formula, space group, theory, result
monoclinic Hf2Nb4In3C3, C2/c, r2SCAN, field gradient Vzz (Hf) 9.36 ×10²¹ V/m²; field gradient's asymmetry (Hf) 0.27; quadrupole coupling size (Hf) 763 MHz; highest NQR line (Hf) 162 MHz
rhombohedral MnFeN2, R3m, r2SCAN, field gradient Vzz (Mn) 1.55 ×10²¹ V/m²; field gradient's asymmetry (Mn) 0.14; quadrupole coupling size (Mn) 12.4 MHz; highest NQR line (Mn) 3.70 MHz; field gradient Vzz (Fe) 0.89 ×10²¹ V/m²; field gradient's asymmetry (Fe) 0.04
monoclinic SrLaCoRuO6, Pc, r²SCAN+U, field gradient Vzz (Sr) -4.06 ×10²¹ V/m²; field gradient's asymmetry (Sr) 0.61; quadrupole coupling size (Sr) 29.9 MHz; highest NQR line (Sr) 4.83 MHz; field gradient Vzz (La) -9.65 ×10²¹ V/m²; field gradient's asymmetry (La) 0.45
RbKRuO4, P21/m, r2SCAN, field gradient Vzz (Rb) -1.68 ×10²¹ V/m²; field gradient's asymmetry (Rb) 0.46; quadrupole coupling size (Rb) 5.41 MHz; highest NQR line (Rb) 2.80 MHz; field gradient Vzz (K) -1.66 ×10²¹ V/m²; field gradient's asymmetry (K) 0.09
MnPuF6, Fm-3m, r²SCAN+U, field gradient Vzz (Mn) 0.00 ×10²¹ V/m²; field gradient Vzz (F) 7.57 ×10²¹ V/m²; field gradient's asymmetry (F) 0.05
monoclinic AuInGa2, P21/m, r2SCAN, field gradient Vzz (In) -11.1 ×10²¹ V/m²; field gradient's asymmetry (In) 0.16; quadrupole coupling size (In) 207 MHz; highest NQR line (In) 34.4 MHz; field gradient Vzz (Ga) 6.02 ×10²¹ V/m²; field gradient's asymmetry (Ga) 0.39
trigonal FrIn3Br8, P-3m1, r²SCAN+rVV10, field gradient Vzz (Fr) -16.2 ×10²¹ V/m²; field gradient's asymmetry (Fr) 0.00
monoclinic InGa2AlS6, C2/c, r2SCAN, field gradient Vzz (In) -7.11 ×10²¹ V/m²; field gradient's asymmetry (In) 0.07; quadrupole coupling size (In) 133 MHz; highest NQR line (In) 22.1 MHz; field gradient Vzz (Ga) -2.50 ×10²¹ V/m²; field gradient's asymmetry (Ga) 0.99
orthorhombic CaRhSn, Pnma, r2SCAN, field gradient Vzz (Ca) 1.28 ×10²¹ V/m²; field gradient's asymmetry (Ca) 0.27; quadrupole coupling size (Ca) 1.26 MHz; highest NQR line (Ca) 0.268 MHz; field gradient Vzz (Rh) 5.27 ×10²¹ V/m²; field gradient's asymmetry (Rh) 0.40
Gd2HfO5, Cmcm, r2SCAN, field gradient Vzz (Gd) 13.1 ×10²¹ V/m²; field gradient's asymmetry (Gd) 0.65; quadrupole coupling size (Gd) 404 MHz; highest NQR line (Gd) 216 MHz; field gradient Vzz (Hf) -19.8 ×10²¹ V/m²; field gradient's asymmetry (Hf) 0.99
CsFeBP2O8(OH), P21/c, r²SCAN+U, field gradient Vzz (Cs) 5.46 ×10²¹ V/m²; field gradient's asymmetry (Cs) 0.84; quadrupole coupling size (Cs) 0.453 MHz; highest NQR line (Cs) 0.090 MHz; field gradient Vzz (Fe) 2.10 ×10²¹ V/m²; field gradient's asymmetry (Fe) 0.86
orthorhombic Zr3CoSi2, Pnma, r2SCAN, field gradient Vzz (Co) 4.77 ×10²¹ V/m²; field gradient's asymmetry (Co) 0.64; quadrupole coupling size (Co) 48.5 MHz; highest NQR line (Co) 9.94 MHz
monoclinic KGeI2Cl, P21/m, r²SCAN+rVV10, field gradient Vzz (K) -0.60 ×10²¹ V/m²; field gradient's asymmetry (K) 0.19; quadrupole coupling size (K) 0.882 MHz; highest NQR line (K) 0.444 MHz; field gradient Vzz (Ge) -7.18 ×10²¹ V/m²; field gradient's asymmetry (Ge) 0.04
Y3Co4Ga4, I-43m, r2SCAN, field gradient Vzz (Y) -13.5 ×10²¹ V/m²; field gradient's asymmetry (Y) 0.03; field gradient Vzz (Co) -2.46 ×10²¹ V/m²; field gradient's asymmetry (Co) 0.18; quadrupole coupling size (Co) 24.9 MHz; highest NQR line (Co) 5.33 MHz
monoclinic MgRh2Zn8, C2/m, r2SCAN, field gradient Vzz (Mg) -1.58 ×10²¹ V/m²; field gradient's asymmetry (Mg) 0.58; quadrupole coupling size (Mg) 7.59 MHz; highest NQR line (Mg) 2.15 MHz; field gradient Vzz (Rh) -1.81 ×10²¹ V/m²; field gradient's asymmetry (Rh) 0.83
monoclinic PtAu2Ga2Sn2, C2/m, r2SCAN, field gradient Vzz (Ga) 7.13 ×10²¹ V/m²; field gradient's asymmetry (Ga) 0.57; quadrupole coupling size (Ga) 29.5 MHz; highest NQR line (Ga) 15.5 MHz; field gradient Vzz (Sn) 19.7 ×10²¹ V/m²; field gradient's asymmetry (Sn) 0.24